DFT results

[hybrid DFT (HSE06)] Fe6Al2PN (C2/m, No. 12): magnetic moment = 1.8 μB/atom